Computed values

r2SCAN meta-GGA run on Ag4Au2In (space group C2/m) finished: states at the Fermi level = 0.31 per eV per atom
r2SCAN meta-GGA run on Pu3PbH (space group Pm-3m) finished: volume = 23 Å³/atom
the study of adsorption in HSE06 (starting from r2SCAN's structures) run on Ta2V3C4(31-2) slab (space group C2/m) finished: adsorption energy of O by HSE06 = -1.067 eV
r2SCAN meta-GGA run on NiGe2 (space group Fm-3m) finished: volume = 15 Å³/atom
r2SCAN meta-GGA run on CaMnCuC (space group P4/nmm) finished: bulk modulus = 89 GPa
HSE12s run on V2Ti2O7 (space group Fd-3m), on the lattice of Al2Ti2O7 finished: calculated band gap = 3.1 eV
r2SCAN meta-GGA run on MnCu3Au3 (space group P6_3/m) finished: states at the Fermi level = 0.31 per eV per atom
r2SCAN+U+rVV10 shifted to the HSE06 gap run on RbTlNiBr6 (space group P312) finished: calculated onset above band gap = 0.20 eV, onset of direct absorption at 10 per μm = 3.08 eV, direct absorption at 589 nm = 0.00 per μm, efficiency of an ideal solar cell 0.5 μm thick by direct absorption = 7.2 %